Simulation summary

| Formula | Space group | System | Theory | Result |
|---|---|---|---|---|
| LaNi2Si2 | I4/mmm | - | GGA-PBEsol | wavenumber of the lowest-lying optical phonon at the Brillouin zone centre (negative if imaginary) 93.39 cm-1; coefficient of linear expansion at room temperature averaged over the three principal axes 10.17 ppm/°C; Grüneisen parameter at room temperature 1.656; molar heat capacity at constant pressure and 300 K 117.95 J/(mol K); standard entropy at 298.15 K 150.65 J/(mol K) |
| TiIr2Zn | Fm-3m | element: Zn | PBEsol, harmonic, at constant volume | constant-volume heat capacity at 298 K (PBEsol, harmonic approximation) 92.8 J/(mol K) |
| LiCaI3 | C2/m | temperature: 300 | PET-OMAD, anharmonic (SCPH), at 300 K (on a structure that the potential relaxed and DFT didn't) | MLIP-based SCPH volume V at room temperature 35.61 Å3/atom; SCPH vibrational entropy S_vib at room temperature (MLIP) 235.5 J/(mol K) |
| TmIr3B2 | P6/mmm | - | r2SCAN, harmonic | upper-to-lower edge frequency ratio of the lowest phonon band gap (r2SCAN, 1 if no gap) 1; DFT-r2SCAN zero point energy 43.8 meV atom⁻¹; r2SCAN phonon entropy Sph(298 K) 193.8 J/(mol K) |